{"compound": "B1 PbS", "system": "input structure: Pmmn, No. 59", "method": "PBEsol", "remark": "doubtful", "Grüneisen constant γ at 300 K": 2.235, "experiment": "Grüneisen parameter = 2 (NaCl type)"}